Calculated properties

r2SCAN+U gives Ni<sub>2</sub>Co<sub>3</sub>O<sub>8</sub> [R-3m] a unit cell volume (hexagonal axes, 39 atoms) of 404.8 Å³. DFT-PBEsol predicts that ZrNbSi<sub>4</sub>C<sub>6</sub> [Pmm2] has a conventional cell volume of 141.7 Å³ and a number of formula units Z of 1. MS2 gives rock-salt GeSe [Fm-3m] a unit cell volume of 173.9 Å³, a number of formula units Z of 4 and a volume per atom of 21.74 Å³. DFT (r2SCAN) predicts that CsKPt [Pnma] has a unit-cell volume (Z = 4) of 428.5 Å³. DFT (r2SCAN) predicts that Sn<sub>4</sub>C<sub>2</sub>AsSe [P-6m2] has a volume of the conventional unit cell (Z = 1) of 150.5 Å³. r2SCAN+rVV10 gives Ga<sub>2</sub>GeI<sub>2</sub> [P3m1] a cell volume of 155.2 Å³ and a number of atoms in the cell of 5. r2SCAN+rVV10 predicts that Mg4SnO5 [I4/mmm] has a cell volume (160 atoms) of 1757 Å³. DFT (LDA) predicts that Ge4Sn [C2/m] has a cell volume V of 478.5 Å³ and a number of formula units Z of 4. r2SCAN+U predicts that Ba<sub>7</sub>Ca<sub>2</sub>Mn<sub>3</sub>Nb<sub>2</sub>O<sub>20</sub> [R-3m] has a unit-cell volume (hexagonal axes, Z = 3) of 1570 Å³ and a volume per atom of 15.39 Å³. r2SCAN+rVV10 gives InGaAl2Sb4 [R3m] a volume of the unit cell (hexagonal axes) of 727.4 Å³, a number of formula units Z of 3 and a volume per atom of 30.31 Å³. DFT (r2SCAN) gives CdZnNI [Pnma] a cell volume V (Z = 4) of 361.4 Å³. vdW-DF-cx predicts that InAl<sub>2</sub> [Cmcm] has a unit cell volume (Z = 4) of 247.0 Å³ and a volume per atom of 20.59 Å³. PET-OMat-S (machine-learned potential) predicts that AgNbP2 [R-3m] has a volume of the conventional unit cell (hexagonal axes) of 205.5 Å³ and a number of atoms in the cell of 12. revTPSS predicts that MgInB2C2 [Pmm2] has a cell volume V (Z = 1) of 70.05 Å³. DFT-PBEsol gives BaScZn<sub>2</sub> [P4/mmm] a volume of the conventional unit cell of 94.43 Å³ and a number of formula units Z of 1. hybrid DFT (HSE06) gives Zn<sub>6</sub>S<sub>2</sub>SeTe<sub>3</sub> [Cm] a unit-cell volume of 594.2 Å³ and a number of formula units Z of 2.